First-principles data

Calculations on Ti3MnPd4 in P4/mmm with PBEsol yield a cell volume (8 atoms) of 115.2 Å³.

With PET-OMat-S (machine-learned potential), we obtain for Ba2SnTiO6 in P4/mmm a cell volume of 139.1 Å³ and a number of atoms in the cell of 10.